r2SCAN with HSE06 band edges predicts that the point defect Oᵢ in cubic Sr₆ZrO₈ (space group No. 225) has a N_unpaired (q = +1) of 1, a N_unpaired (q = 0) of 0.00, a N_unpaired (q = -1) of 1 and a N_unpaired (q = -2) of 0.00.